DFT results

r²SCAN run on PaMnH6 [R-3m] finished: electron density of states mass = 6.5 m_e, effective density of conduction states at 300 K = 4.1e+20 per cm³, distance to the next conduction band = 0.69 eV, hole mass = 2.4 m_e, hole density of states mass = 7.9 m_e, effective density of valence states at 300 K = 5.6e+20 per cm³
r²SCAN+U run on nickel tantalate [P321] finished: bulk modulus = 200 GPa
r²SCAN+rVV10 with HSE06 band edges run on GaSe on HfSSe finished: electron barrier from the lower sheet into the upper = 1.414 eV
r²SCAN with HSE06 band edges run on Ba2ZrTiO6 [Fm-3m], Ti antisite on the Zr site, optimal growth conditions for forming the defect (remark: further charges may be stable) finished: formation energy with Fermi level at valence band top (charge -1) = 3.89 eV
HSE06 + spin-orbit coupling run on Ba3Sr2Si2N6 [C2/c], p-type conduction finished: Seebeck coefficient at 300 K (doping 1e+18 per cm³) = 605 μV/K, Seebeck coefficient at 300 K (doping 1e+19 per cm³) = 407 μV/K, Seebeck coefficient at 300 K (doping 1e+20 per cm³) = 216 μV/K, Seebeck coefficient at 300 K (doping 1e+21 per cm³) = 80 μV/K
optB86b-vdW run on InRhBr6 [C2] (remark: doubtful: it includes the strain energy of another functional's geometry) finished: formation energy = -0.92 eV per atom
HSE run on LiNiTc2O8 [P-3m1] finished: theoretical band gap = 0.00 eV
r²SCAN run on La3Mg2Sb3O14 [R-3m] finished: shear modulus = 89.5 GPa, Young's modulus = 226 GPa, Poisson ratio = 0.26, density = 6.08 g/cm³, hydrostatic bulk modulus = 160 GPa, universal anisotropy index = 0.03